Calculated properties

DFT (r2SCAN) run on Tb2SiO4Se (space group Pbcm), at a temperature of 300 K finished: cutoff frequency for 50% of the phonon heat transport = 54 cm-1, cutoff frequency for 90% of the phonon heat transport = 248 cm-1
r2SCAN+rVV10 run on MgSb2S4 (space group C2/m), at 600 K finished: cutoff frequency for 50% of the phonon heat transport = 42 cm-1, cutoff frequency for 90% of the phonon heat transport = 147 cm-1
DFT (r2SCAN) run on Ca3GeN3 (space group R-3), at a temperature of 300 K finished: cutoff frequency for 50% of the phonon heat transport = 71 cm-1, cutoff frequency for 90% of the phonon heat transport = 183 cm-1
r2SCAN+rVV10 run on CaSr4Te5 (space group I4/mmm), at a temperature of 600 K finished: cutoff frequency for 50% of the phonon heat transport = 53 cm-1, cutoff frequency for 90% of the phonon heat transport = 93 cm-1
r2SCAN+U run on CrCuAgF6 (space group C2/c), at a temperature of 300 K finished: cutoff frequency for 50% of the phonon heat transport = 46 cm-1, cutoff frequency for 90% of the phonon heat transport = 201 cm-1
DFT (r2SCAN) run on ZnNa2Si2O6 (space group Fdd2), at a temperature of 600 K finished: cutoff frequency for 50% of the phonon heat transport = 54 cm-1, cutoff frequency for 90% of the phonon heat transport = 385 cm-1
DFT (r2SCAN) run on Pr3Si2O8Cl (space group C2/c), at a temperature of 300 K finished: cutoff frequency for 50% of the phonon heat transport = 59 cm-1, cutoff frequency for 90% of the phonon heat transport = 296 cm-1
r2SCAN+U run on CoMgF4 (space group I41md), at a temperature of 600 K finished: cutoff frequency for 50% of the phonon heat transport = 93 cm-1, cutoff frequency for 90% of the phonon heat transport = 257 cm-1
DFT (r2SCAN) run on Li2NaPO4 (space group Pnma), at a temperature of 300 K finished: cutoff frequency for 50% of the phonon heat transport = 74 cm-1, cutoff frequency for 90% of the phonon heat transport = 243 cm-1
DFT (r2SCAN) run on Pd21Mn11 (space group P4/mmm), at a temperature of 300 K finished: cutoff frequency for 50% of the phonon heat transport = 56 cm-1, cutoff frequency for 90% of the phonon heat transport = 135 cm-1
DFT (r2SCAN) run on CaBaGe (space group Pnma), at a temperature of 300 K finished: cutoff frequency for 50% of the phonon heat transport = 28 cm-1, cutoff frequency for 90% of the phonon heat transport = 87 cm-1
r2SCAN+rVV10 run on AgS2 (space group C2/m), at a temperature of 600 K finished: cutoff frequency for 50% of the phonon heat transport = 45 cm-1, cutoff frequency for 90% of the phonon heat transport = 83 cm-1
DFT (r2SCAN) run on BiBaAsO6 (space group P312), at a temperature of 300 K finished: cutoff frequency for 50% of the phonon heat transport = 56 cm-1, cutoff frequency for 90% of the phonon heat transport = 140 cm-1
DFT (r2SCAN) run on SnCrPtO6 (space group P42nm), at a temperature of 600 K finished: cutoff frequency for 50% of the phonon heat transport = 79 cm-1, cutoff frequency for 90% of the phonon heat transport = 166 cm-1
r2SCAN+U run on ZnNiSnO4 (space group Imma), at 300 K finished: cutoff frequency for 50% of the phonon heat transport = 62 cm-1, cutoff frequency for 90% of the phonon heat transport = 129 cm-1
DFT (r2SCAN) run on Pr2SiO4Te (space group Pbcm), at 300 K finished: cutoff frequency for 50% of the phonon heat transport = 56 cm-1, cutoff frequency for 90% of the phonon heat transport = 173 cm-1
r2SCAN+rVV10 run on ZnMgTe2 (space group P3m1), at a temperature of 300 K finished: cutoff frequency for 50% of the phonon heat transport = 36 cm-1, cutoff frequency for 90% of the phonon heat transport = 72 cm-1
DFT (r2SCAN) run on Ga2Sr2S5 (space group Pbca), at a temperature of 600 K finished: cutoff frequency for 50% of the phonon heat transport = 34 cm-1, cutoff frequency for 90% of the phonon heat transport = 71 cm-1
DFT (r2SCAN) run on Li8GeO6 (space group P63cm), at 300 K finished: cutoff frequency for 50% of the phonon heat transport = 77 cm-1, cutoff frequency for 90% of the phonon heat transport = 140 cm-1
DFT (r2SCAN) run on InY3O6 (space group Cmc21), at a temperature of 600 K finished: cutoff frequency for 50% of the phonon heat transport = 73 cm-1, cutoff frequency for 90% of the phonon heat transport = 263 cm-1
r2SCAN+rVV10 run on Cu2Ca3O4Br2 (space group I4/mmm), at a temperature of 300 K finished: cutoff frequency for 50% of the phonon heat transport = 99 cm-1, cutoff frequency for 90% of the phonon heat transport = 312 cm-1
DFT (r2SCAN) run on Zn2GeS4 (space group I-42m), at a temperature of 600 K finished: cutoff frequency for 50% of the phonon heat transport = 47 cm-1, cutoff frequency for 90% of the phonon heat transport = 78 cm-1
r2SCAN+U run on CrF3 (space group R-3c), at 300 K finished: cutoff frequency for 50% of the phonon heat transport = 94 cm-1, cutoff frequency for 90% of the phonon heat transport = 309 cm-1
r2SCAN+rVV10 run on PtTe2F (space group C2/m), at 300 K finished: cutoff frequency for 50% of the phonon heat transport = 49 cm-1, cutoff frequency for 90% of the phonon heat transport = 85 cm-1